r2SCAN run on RbAgC2 [P4/mmm] finished: average electron effective mass = 0.63 m_e
r2SCAN run on CaGa2S4 [Cccm] finished: average electron effective mass = 0.52 m_e
r²SCAN+rVV10 run on RbTl2HoBr6 [R3] finished: average electron effective mass = 1.30 m_e
r2SCAN run on ordered MgS0.25Se0.75 [Amm2], under biaxial strain of +2.4% in the (001) plane finished: average electron effective mass = 0.24 m_e
r²SCAN+U run on MgMn2(PO4)2 [P1] finished: average electron effective mass = 0.53 m_e
r²SCAN+rVV10 run on Na2SrCl4 [Cmcm] finished: average electron effective mass = 0.73 m_e
vdW-DF3-opt2 run on RbKZn2As2 [P-3m1] (remark: doubtful: the gap is so narrow that the bands may be inverted) finished: average electron effective mass = 0.03 m_e
r2SCAN run on Ba3SrTa2O9 [P-3m1] finished: average electron effective mass = 0.91 m_e